Computed values

Task: estimate the DFT (r2SCAN) result for chalcopyrite ZnGeP2 [I-42d].
Answer: electron density-of-states effective mass 1.12 m0, lightest principal electron mass 0.32 m0, maximum directional electron effective mass 0.48 m0, interband spacing to the next-higher band at the electron band edge 0.37 eV, valence-band DOS effective mass 0.53 m0 and m_h* along the lightest direction 0.37 m0
In the lab, it shows a hole mass of 0.5 m_e (chalcopyrite).